DFT results

We ran r²SCAN+rVV10 on monoclinic Sc₃SiSe₂ (C2/c) and found that its G-modulus is 59 GPa and its modulus of elasticity is 143 GPa. When cubic Ir₂FeAl (Fm3̄m) is calculated with DFT-r2SCAN, the G-modulus is 96 GPa. We ran DFT-r2SCAN on hexagonal MnPdGe (P6̄2m) and found that its G-modulus is 36 GPa and its modulus of elasticity is 97 GPa. When rhombohedral La₂NiAl (R3m) is calculated with DFT-r2SCAN, the G-modulus is 22.2 GPa, the modulus of elasticity is 53.5 GPa, the Poisson's ratio is 0.21, the ρ_calc is 6.16 g/cm3, the hydrostatic bulk modulus is 23.5 GPa and the universal anisotropy index A^U is 2.1. In experiments on CuTe (Pmmn), the density is 7.1 g/cm³ (vulcanite, calculated from X-ray cell). When orthorhombic CuTe is calculated with r²SCAN+rVV10, the G-modulus is 16.1 GPa, the modulus of elasticity is 40.8 GPa, the Poisson's ratio is 0.27, the ρ_calc is 6.99 g/cm3, the hydrostatic bulk modulus is 25.2 GPa and the universal anisotropy index A^U is 1.1. When hexagonal SrAg₆Al₄ (P6̄m2) is calculated with DFT-r2SCAN, the G-modulus is 27.1 GPa, the modulus of elasticity is 73.0 GPa, the Poisson's ratio is 0.35, the ρ_calc is 6.68 g/cm3, the hydrostatic bulk modulus is 80.0 GPa and the universal anisotropy index A^U is 0.37. We ran DFT-r2SCAN on orthorhombic Sc₆SiTe₂ (Pnma) and found that its G-modulus is 50.1 GPa, its modulus of elasticity is 123 GPa, its Poisson's ratio is 0.23, its ρ_calc is 4.47 g/cm3, its hydrostatic bulk modulus is 74.6 GPa and its universal anisotropy index A^U is 0.23. We ran r²SCAN+rVV10 on triclinic C₁₆H₄₈Si₈ (P1̄) and found that its G-modulus is 4.1 GPa, its modulus of elasticity is 10.5 GPa, its Poisson's ratio is 0.28, its ρ_calc is 1.10 g/cm3, its hydrostatic bulk modulus is 7.8 GPa and its universal anisotropy index A^U is 1.4.